Computed values

BiSbBr₂ (C2/m) by r2SCAN+rVV10 -> ρ 6.02 g/cm3, decomposition energy ΔEd (compound minus competing phases) 28 meV per atom, cohesive energy (E_coh) 2.59 eV/atom
RuSeS (Pmn21) by DFT (r2SCAN) -> ρ 6.96 g/cm3, decomposition energy ΔEd (compound minus competing phases) 44 meV per atom, cohesive energy (E_coh) 4.50 eV/atom
Be₃Th₄C₅ (Pmm2) by vdW-DF3-opt2 -> ρ 9.04 g/cm3, decomposition energy ΔEd (compound minus competing phases) 49 meV per atom, electronic density of states at the Fermi level N(EF) 0.45 per eV per atom
Ga₄Pt₂Ir₂Y₃ (Immm) by DFT (PBE) -> cohesive energy (E_coh) 5.30 eV/atom, electronic density of states at the Fermi level N(EF) 0.54 per eV per atom
wurtzite BP by DFT (PBE) -> ρ 2.95 g/cm3, decomposition energy ΔEd (compound minus competing phases) 11 meV per atom, cohesive energy (E_coh) 5.28 eV/atom; vs observed: BP (F-43m): cohesive energy 984 kJ/mol (heats of formation); BP (sphalerite, F-43m): density 2.97 g/cm³ (theoretical (X-ray) density)
Pb₃O₆Se (P2₁/m), window: 120 400 by r2SCAN+rVV10 -> phonon frequency ω of the strongest Raman-active mode with 120 < ω < 400 cm⁻¹ 149 cm-1, Raman scattering efficiency of the strongest peak in the 120–400 cm⁻¹ range 400.8 10⁻⁹ per cm and steradian, total Raman efficiency S_tot in the 120–400 cm⁻¹ window without LO lines 835.5 10⁻⁹ per cm and steradian, peak area of the strongest Raman mode in the 120–400 cm⁻¹ region normalized to the area of the entire spectrum 20 %, ω_max(Γ) without LO-TO splitting 877 cm-1
GaBP2 (P-4m2) by DFT (PBEsol) -> cell volume per atom 15 Å^3/atom
Pb2Al3I13 (R32) by DFT (PBE) -> ρ 2.34 g/cm3, decomposition energy ΔEd (compound minus competing phases) -7 meV per atom, cohesive energy (E_coh) 2.53 eV/atom